Calculated properties

RhCo2Ni (Pmm2) by DFT-PBE (remark: another spin order may be lower) -> net magnetic moment 4.96 μB/formula unit
LiWSbO6 (Pbcn) by r2SCAN+rVV10 -> total magnetic moment per formula unit 0.00 μB
Ba2ZrMnO6 (Fm-3m) by DFT-r2SCAN -> total magnetization per formula unit 0.00 μ_B
Pa5Se4S (R-3m) by DFT-r2SCAN -> magnetic moment 0.29 μB/formula unit
HfHg2B (P-3m1) by DFT-r2SCAN -> total spin moment 0.00 μB/formula unit
In3Se4 (R-3m) by r2SCAN+rVV10 -> total magnetic moment 0.00 μB per formula unit
Cu2CdGeTe3Se (Cm) by HSE06+D3 -> net moment 0.00 μB/formula unit
MnTiVTe4 (Cm) by DFT-HSE06 (remark: not the ground state; doubtful) -> magnetic moment per formula unit 6.06 μB